First-principles data

Q: What does r²SCAN give for a neutral Li vacancy defect in KLi2F3 in I4/mmm (54-site supercell)?
A: The total spin moment ms of the cell is 1 Bohr magnetons and the maximum spin magnetic moment on a single atom is 0.127 Bohr magnetons.

Task: estimate the r²SCAN result for Sc6NiBi2 in P-62m.
Answer: real dielectric function ε1(633 nm) 4.9 and Im(ε) at 633 nm 12